| formula | space group | functional | remark | result |
|---|---|---|---|---|
| Hg$_2$NiPoO$_6$ | R-3 | HSE06 hybrid DFT | - | largest sphere-integrated Ni moment magnitude 1.69 Bohr magnetons |
| Pm-3m NiAl(111) on P-31m CaSb2O6(10-11) | - | r2SCAN+rVV10 | this method failed a lab check: work of separation | work of separation 2.33 J m⁻² |